1. Y$_{4}$MgH$_{6}$ (I4/mmm, tetragonal), compare: mixture: BEEF-vdW against the same mixture BEEF-vdW energy relative to the mixture of competing phases 11 meV atom⁻¹
2. full-Heusler ScPt$_{2}$Sn, compare: mixture: BEEF-vdW against the same mixture BEEF-vdW energy relative to the mixture of competing phases 24 meV atom⁻¹